First-principles data

formula; theory; remark; result
rock salt-type TaC (001) covered by Cu (001); r2SCAN+rVV10; -; "ideal work of separation 2.53 J/m2; work of adhesion (limited to the metal's work of cohesion) 2.53 J/m2; equilibrium contact angle 75 degrees; interfacial separation 2.28 Å"
rutile-type MgF2 (100) covered by Sb (0001); r2SCAN+rVV10; this method failed a lab check: a work of adhesion's change between two substrates; "ideal work of separation 0.160 J/m2; work of adhesion (limited to the metal's work of cohesion) 0.162 J/m2; equilibrium contact angle 118 degrees"